First-principles data

We ran vdW-DF2 on NaInTe2 (I4/mcm) and found that its unit-cell volume is 564.5 Å³, its number of formula units Z is 4 and its volume per atom is 35.28 Å³.